Simulation summary

- AuAlS2 (space group C2/c, monoclinic): r²SCAN S quadrupolar coupling constant CQ (absolute value) 10.4 MHz, S NQR frequency ν_NQR (highest line) 5.18 MHz